According to r2SCAN meta-GGA, Ti2AuIn (space group Pmmm) has a DOS(EF) (with SOC) of 0.64 per eV per atom.